Computed values

Compound  Space group  Theory  Remark  Result
tetragonal Ag2CuPS4  I-4, #82  PBEsol  -  unit cell volume 308.1 Å³; number of formula units Z 2
hexagonal Sc3Ir2CuAl3  P-62m, #189  r2SCAN  -  unit cell volume 150.7 Å³; number of formula units Z 1
In2SeS  R3m  r2SCAN+rVV10  -  cell volume (hexagonal axes) 334.4 Å³; number of formula units Z 3; volume per atom 27.87 Å³
Cd2SSe  Cm  r2SCAN  -  volume of the unit cell 434.4 Å³; number of atoms in the cell 16; volume per atom 27.15 Å³
monoclinic Ti2PdNiSi4  Pm, #6  r2SCAN  -  unit cell volume 112.4 Å³; number of atoms in the cell 8; volume per atom 14.05 Å³
tetragonal Nb3Rh2Pt  P4/mmm, #123  r2SCAN+SOC  -  cell volume 94.78 Å³; number of atoms in the cell 6
monoclinic Zn3SSe2  Cc, #9  r2SCAN  -  volume of the conventional unit cell 518.6 Å³; number of atoms in the cell 24
La3SbN2  P-3m1  r2SCAN  -  volume of the conventional unit cell (6 atoms) 136.7 Å³
rhombohedral NdTlSe2  R-3m, #166  PET-OMat-S (machine-learned potential)  not the ground state  unit cell volume (hexagonal axes) 377.6 Å³; number of atoms in the cell 12
RuSi2  P4/mmm  SevenNet-l3i5 (machine-learned potential)  -  cell volume 43.78 Å³; number of formula units Z 1
hexagonal Co4Cu3Ag  P-6m2, #187  EAM (force field)  -  volume of the unit cell 98.19 Å³; number of atoms in the cell 8
orthorhombic SrNiAg  Pnma, #62  r2SCAN  -  conventional cell volume 262.7 Å³; number of formula units Z 4
Nb2Tl  I4/mmm  HISS  -  unit cell volume (Z = 2) 116.1 Å³
cubic perovskite GeTiO3  -  SCAN  -  unit cell volume (5 atoms) 57.30 Å³
orthorhombic K2Na4BiAs  Pmm2, #25  HSE06  -  cell volume 265.3 Å³; number of atoms in the cell 8
hexagonal HfN  P-6m2, #187  PBE  -  cell volume (Z = 1) 24.26 Å³
trigonal YLuAl2O6  P-3m1, #164  r2SCAN  -  volume of the conventional unit cell 115.4 Å³; number of formula units Z 1
tetragonal LaNiAl5  P4/mmm, #123  r2SCAN  -  unit cell volume (7 atoms) 129.7 Å³
LaAcGaN3  C2/c  r2SCAN+rVV10  -  volume of the conventional unit cell (Z = 8) 772.8 Å³
tetragonal AlSc2CSn  P4/mmm, #123  LAK  -  unit cell volume 87.39 Å³; number of atoms in the cell 5
Ti2Ta5  R-3m  r2SCAN  -  conventional cell volume (hexagonal axes) 373.8 Å³; number of atoms in the cell 21
V2MoRu  Fm-3m  r2SCAN+SOC  -  conventional cell volume (Z = 4) 220.1 Å³; volume per atom 13.76 Å³
Cd7SeSTe5  Cm  PET-MAD-S 1.6 (machine-learned potential)  -  unit cell volume 915.0 Å³; number of atoms in the cell 28
hexagonal Ru3Ir  P-6m2, #187  PBEsol  -  cell volume V 54.00 Å³; number of formula units Z 1
rhombohedral Co4Pd8Ni3Pt  R3m, #160  PET-OMat-S (machine-learned potential)  -  unit-cell volume (hexagonal axes) 651.2 Å³; number of atoms in the cell 48
trigonal PtTe2  P-3m1, #164  PBE+D3(BJ)  -  unit cell volume 72.24 Å³; number of formula units Z 1
Na2SbAsSe4  C2  r2SCAN+rVV10  -  unit-cell volume (16 atoms) 411.5 Å³
cubic MgLu2Ag  Fm-3m, #225  AM05  -  unit cell volume 366.9 Å³; number of formula units Z 4; volume per atom 22.93 Å³
tetragonal CsKCl2  I4_1/amd, #141  r2SCAN+rVV10  -  volume of the conventional unit cell 582.1 Å³; number of atoms in the cell 16
hexagonal CdSiN2  P-6m2, #187  SevenNet-0 (machine-learned potential)  -  unit cell volume (4 atoms) 52.28 Å³; volume per atom 13.07 Å³
orthorhombic MgSiN2  -  r2SCAN+rVV10  -  unit cell volume 168.8 Å³; number of atoms in the cell 16
monoclinic SnPbSi4Ge6  Cm, #8  PET-OMat-S (machine-learned potential)  -  volume of the conventional unit cell (Z = 2) 591.1 Å³; volume per atom 24.63 Å³